Calculated properties

According to PBEsol+DMFT, Ca₃Fe₂PbO₉ in P-3m1, no. 164 has a max. long-lived d moment (PM state) of 3.005 Bohr magnetons and a largest unscreened (instantaneous) d-shell local moment of 3.261 Bohr magnetons.

At the PBEsol+DMFT level, the (10-10) facet of CoMoAs₂ in P6₃/mmc, no. 194 (film 5.9 angstroms in thickness) shows a max. long-lived d moment (PM state) of 0.781 Bohr magnetons, a largest unscreened (instantaneous) d-shell local moment of 1.943 Bohr magnetons and a quasiparticle mass renormalization of 1.631.

At the PBEsol+DMFT level, HgNi in Pm-3m, no. 221 shows a max. long-lived d moment (PM state) of 0.097 Bohr magnetons, a largest unscreened (instantaneous) d-shell local moment of 0.924 Bohr magnetons and a quasiparticle mass renormalization of 1.529.

According to PBEsol+DMFT, NiPt₃Se₄ in Fmmm, no. 69 has a max. long-lived d moment (PM state) of 0.506 Bohr magnetons, a largest unscreened (instantaneous) d-shell local moment of 1.025 Bohr magnetons and a quasiparticle mass renormalization of 1.825.

According to PBEsol+DMFT, Sr₂RhNiSi₂ in P-4m2, no. 115 has a max. long-lived d moment (PM state) of 0.099 Bohr magnetons, a largest unscreened (instantaneous) d-shell local moment of 1.130 Bohr magnetons and a quasiparticle mass renormalization of 1.121.

At the PBEsol+DMFT level, W₃CrB₄ in Imm2, no. 44 (-1.5% strain applied along the [100] axis) shows a max. long-lived d moment (PM state) of 0.446 Bohr magnetons, a largest unscreened (instantaneous) d-shell local moment of 1.948 Bohr magnetons and a quasiparticle mass renormalization of 1.210.

At the PBEsol+DMFT level, Fe₄C₂AsSe in P-6m2, no. 187 shows a max. long-lived d moment (PM state) of 0.863 Bohr magnetons, a largest unscreened (instantaneous) d-shell local moment of 1.928 Bohr magnetons and a quasiparticle mass renormalization of 1.922.

At the PBEsol+DMFT level, ScRh₄In₃ in R-3m, no. 166 (applied [1-100]–[0001] shear of +4.5%) shows a max. long-lived d moment (PM state) of 0.084 Bohr magnetons, a largest unscreened (instantaneous) d-shell local moment of 1.153 Bohr magnetons and a quasiparticle mass renormalization of 1.112.

According to PBEsol+DMFT, LaNiSb2 in P4/nmm has a max. long-lived d moment (PM state) of 0.078 Bohr magnetons and a largest unscreened (instantaneous) d-shell local moment of 0.956 Bohr magnetons.

At the PBEsol+DMFT level, Mn₂CoGe in F-43m, no. 216 (remark: doubtful: the result may owe much to the strain of another method's geometry) shows a max. long-lived d moment (PM state) of 3.325 Bohr magnetons and a largest unscreened (instantaneous) d-shell local moment of 3.528 Bohr magnetons.

At the PBEsol+DMFT level, Co₂Ni₂In₂BiSb in Pm, no. 6 (SL with (m, n) = (1, 1)) shows a max. long-lived d moment (PM state) of 0.241 Bohr magnetons, a largest unscreened (instantaneous) d-shell local moment of 1.410 Bohr magnetons and a quasiparticle mass renormalization of 1.413.